Computed values

r2SCAN predicts that non-crystalline Fe₅₃Ni₃₃Nb₁₄ (remark: a learned potential made the glass) has a ρ of 8.280 g/cm3, a CN_avg of 12.61, an average distance between bonded atoms of 2.616 angstrom and a formation energy per atom (E_form) of 0.060 eV atom⁻¹. r2SCAN gives spinel CdRh₂O₄ a mass density of 7.46 g/cm3, a ΔE vs. competing phases of -53 meV/atom and a cohesive energy per atom of 4.36 eV atom⁻¹.